Simulation summary

According to r2SCAN+rVV10, a B4C(010)/LaCuOSe(101) junction has a shortest interatomic distance across the interface of 1.41 Å. According to r²SCAN, tetragonal Br2 Cs1 F2 Rb1 in I4mm has a lattice parameter along the a axis of 4.179 Å, a c of 19.90 Å, a density ρ of 3.978 g/cm³, a mean NN distance of 2.574 Å, a shortest Br–neighbor distance in the first coordination shell of 2.364 Å and a d_max from Br to its first coordination shell of 2.663 Å. At the r2SCAN+rVV10 with HSE06 band edges level, a Tl self-interstitial in rhombohedral thallium bismuth telluride (TlBiTe2) in R-3m (growth conditions giving the lowest defect formation energy) shows a defect formation energy at the valence band maximum (q = +1) of 0.96 eV and a defect formation energy at the valence band maximum (q = 0) of 1.62 eV. According to r2SCAN+SOC, electrons in SrAg6F8 in R-3 (remark: The undoped crystal's own electrons and holes change the coefficient by 10 μV/K or more up to 10¹⁸ per cm³ at 900 K, and the second set's often at heavier doping and lower temperature too. Those values hang on the gap, and on giving electrons and holes the same relaxation time. r2SCAN usually makes a gap too narrow. HSE06 gives these bands a gap of 2.39 eV) has a maximum power factor divided by relaxation time at 300 K of 3.2 ×10¹⁰ W/(m K² s), a maximum power factor divided by relaxation time at 600 K of 8.9 ×10¹⁰ W/(m K² s) and a maximum power factor divided by relaxation time at 900 K of 16 ×10¹⁰ W/(m K² s).